With DFT-r2SCAN, we obtain for Ta3B2 (P4/mbm) (at 300 K) a heat-carrier mean free path (median) of 340 nm, a median group speed of heat-conducting phonon modes of 2.2 km s⁻¹ and a median τ_ph (heat carriers) of 140 ps.
Calculations on monoclinic CoMnSc₂O₆ (P2₁/c) (at T = 600 K) with r²SCAN+U yield a heat-carrier mean free path (median) of 6.3 nm, a median group speed of heat-conducting phonon modes of 3.7 km s⁻¹ and a median τ_ph (heat carriers) of 1.5 ps.
Calculations on cubic Y₂MnTe₄ (Fd-3m) (at T = 300 K) with r²SCAN+rVV10 yield a heat-carrier mean free path (median) of 73 nm, a median group speed of heat-conducting phonon modes of 1.6 km s⁻¹ and a median τ_ph (heat carriers) of 46 ps.
With DFT-r2SCAN, we obtain for tetragonal SmSF (P4/nmm) (at T = 300 K) a heat-carrier mean free path (median) of 26 nm, a median group speed of heat-conducting phonon modes of 2.8 km s⁻¹ and a median τ_ph (heat carriers) of 8.8 ps.
With DFT-r2SCAN, we obtain for orthorhombic Sm₂SiO₄Te (Pbcm) (at T = 600 K) a heat-carrier mean free path (median) of 6.1 nm, a median group speed of heat-conducting phonon modes of 2.0 km s⁻¹ and a median τ_ph (heat carriers) of 3.3 ps.
Calculations on orthorhombic Gd₃SbO₇ (Cmcm) (at T = 300 K) with DFT-r2SCAN yield a heat-carrier mean free path (median) of 9.6 nm, a median group speed of heat-conducting phonon modes of 3.0 km s⁻¹ and a median τ_ph (heat carriers) of 3.2 ps.
With r²SCAN+rVV10, we obtain for trigonal Ge₂Sb₂Se₅ (P-3m1) (at T = 300 K) a heat-carrier mean free path (median) of 6.3 nm, a median group speed of heat-conducting phonon modes of 1.4 km s⁻¹ and a median τ_ph (heat carriers) of 4.8 ps.
Calculations on MnCr2TeO8 (Cmmm) (at 300 K) with r²SCAN+U yield a heat-carrier mean free path (median) of 92 nm, a median group speed of heat-conducting phonon modes of 4.3 km s⁻¹ and a median τ_ph (heat carriers) of 20 ps.
With DFT-r2SCAN, we obtain for rhombohedral Bi₂MgTiO₆ (R3) (at T = 300 K) a heat-carrier mean free path (median) of 35 nm, a median group speed of heat-conducting phonon modes of 2.5 km s⁻¹ and a median τ_ph (heat carriers) of 11 ps.
Calculations on RbVO2(IO3)2 (P-1) (at 300 K) with DFT-r2SCAN yield a heat-carrier mean free path (median) of 5.9 nm, a median group speed of heat-conducting phonon modes of 1.6 km s⁻¹ and a median τ_ph (heat carriers) of 4.0 ps.
With DFT-r2SCAN, we obtain for rhombohedral Mn₂GaCr₃S₈ (R-3m) (at T = 300 K) a heat-carrier mean free path (median) of 140 nm, a median group speed of heat-conducting phonon modes of 3.2 km s⁻¹ and a median τ_ph (heat carriers) of 39 ps.
Calculations on SrMg2Al2N4 (Cm) (at 600 K) with DFT-r2SCAN yield a heat-carrier mean free path (median) of 8.3 nm, a median group speed of heat-conducting phonon modes of 3.6 km s⁻¹ and a median τ_ph (heat carriers) of 2.9 ps.